Calculated properties

compound & space group & theory & unit-cell volume (5 atoms) [Å³] \\
\hline
CaCd2P2 & P-3m1 & r2SCAN+rVV10 & 110.5 \\